Formula & Symmetry & Case & Functional & Result \\
\hline
FrBaAs & Pnma & - & r2SCAN+rVV10 & mean Bader basin volume (Fr) 44.0 Å³; mean Bader basin volume (Ba) 30.9 Å³; mean Bader basin volume (As) 48.6 Å³ \\
GaNaSiO$_{4}$ & Pna2$_{1}$, no. 33 & (010) slab & r²SCAN & surface ionization energy 6.52 eV \\